Calculations on orthorhombic Rh₃Pt (space group Cmmm, no. 65) with optPBE-vdW yield a conventional cell volume (8 atoms) of 116.9 Å³ and a volume per atom of 14.61 Å³.

With r2SCAN, we obtain for monoclinic Al₃CuHf₂ (space group Cm, no. 8) a volume of the conventional unit cell of 202.0 Å³ and a number of formula units Z of 2.

Calculations on monoclinic NiZrSi₄ (space group P2/c, no. 13) with MACE-MPA-0 (machine-learned potential) yield a unit-cell volume of 184.0 Å³, a number of atoms in the cell of 12 and a volume per atom of 15.33 Å³.

Calculations on tetragonal tin diselenide (space group I4/mcm, no. 140) with r²SCAN+rVV10 yield a volume of the unit cell (12 atoms) of 305.5 Å³.

With r2SCAN, we obtain for trigonal Sn₆Co₅Au (space group P-3m1, no. 164) a unit cell volume of 215.8 Å³ and a number of formula units Z of 1.

Calculations on monoclinic NiP2 (space group C2/c) with r²SCAN0 yield a unit-cell volume of 175.2 Å³ and a number of atoms in the cell of 12.

With r²SCAN+U, we obtain for tetragonal Mn₃Sr₂BaO₉ (space group P4/mmm, no. 123) a cell volume of 169.2 Å³ and a number of atoms in the cell of 15.

With r2SCAN, we obtain for BaPAs (space group P21/m) a unit cell volume of 166.8 Å³, a number of atoms in the cell of 6 and a volume per atom of 27.79 Å³.